Computed values

Task: estimate the r2SCAN+rVV10 result for PbLa2S4 (lead lanthanum sulfide) (space group Pnma).
Answer: density 5.48 g/cm³, energy above competing phases 71 meV/atom and cohesive energy 5.34 eV/atom

Q: What does r2SCAN+rVV10 give for ordered Rb0.5K1.5PdC2 (space group P3m1)?
A: The density is 3.20 g/cm³, the energy above competing phases is 8 meV/atom and the cohesive energy is 4.36 eV/atom.